First-principles data

Task: estimate the r2SCAN with HSE06 band edges result for Sr on La's site in SrLaGaO4 (I4mm) (in the growth that favours it most).
Answer: formation energy with Fermi level at valence band top (charge 0) 1.07 eV and formation energy with Fermi level at valence band top (charge -1) 1.91 eV